Calculated properties

## potassium thiobenzoate (C7H5KOS) [C2/c], holes
r²SCAN + SOC results
remark: The holes are so heavy that they may hop rather than move in bands, which the calculation assumes
Seebeck coefficient α for a doping density of 1e+18/cm³ at 600 K: 788 uV/K
Seebeck coefficient α for a doping density of 1e+19/cm³ at 600 K: 590 uV/K
Seebeck coefficient α for a doping density of 1e+20/cm³ at 600 K: 391 uV/K
Seebeck coefficient α for a doping density of 1e+21/cm³ at 600 K: 187 uV/K